Calculated properties

HSE06 predicts that a chemically disordered alloy of MgO0.062Te0.938 in P6_3mc, hexagonal has a calculated energy band gap of 2.4 eV.
r2SCAN gives orthorhombic NiCr3B6 in Amm2, orthorhombic a calculated energy band gap of 0.0 eV.
r2SCAN gives monoclinic Pr4B4O11F2 in C2/c, monoclinic (remark: 4f levels left out) a calculated energy band gap of 5.7 eV.
HSE06 predicts that monoclinic C20H8S2 in P2_1/c, monoclinic has a calculated energy band gap of 2.4 eV.